| Formula | Space group | Theory | Remark | Result |
|---|---|---|---|---|
| InVO4 (indium vanadium oxide) | I4_1/amd, no. 141 | r2SCAN shifted to the HSE06 gap | - | refractive index at 589 nm (across c) 2.13; refractive index at 589 nm (along c) 2.29 |
| La6P3Se2Te | C2/m, no. 12 | r2SCAN+rVV10 | - | colour CIELAB (L*) 55; colour CIELAB (a*) -9; colour CIELAB (b*) -8; colour CIELAB (C*) 12 |
| Tl3InBr4 (thallium indium bromide) | I4/mmm, no. 139 | hybrid DFT (HSE06) | - | theoretical band gap 1.98 eV |
| Ti4Cd3 | P6/mmm | hybrid DFT (HSE06) | - | theoretical band gap 0.00 eV |
| BN | P6_3mc, no. 186 | G₀W₀@r2SCAN | - | theoretical least direct gap by G0W0 with spin-orbit coupling 10.04 eV; theoretical excess of the least direct gap over the band gap by G0W0 with spin-orbit coupling 2.24 eV |
| Co-V-Al compound CoVAl | I4mm, no. 107 | RPA@PBEsol | doubtful: it includes the strain energy of another functional's geometry | energy of formation -0.27 eV/atom |
| Ba2LuWO6 (barium lutetium tungsten oxide) | R-3m, no. 166 | r2SCAN+U | - | electrons per atom (filled shells, W 5d) 3.2; band centre from the valence band top (filled shells, W 5d) -5.41 eV; electrons per atom (filled shells, O 2p) 5.0; band centre from the valence band top (filled shells, O 2p) -4.27 eV |
| NaTl2MnCl6 (sodium thallium manganese chloride) | I4/m, no. 87 | r2SCAN+U+rVV10 | - | sizes of spin moments (with spin-orbit coupling, Mn) 3.74 μB; net spin moment (with spin-orbit coupling) 4.00 μB per formula unit |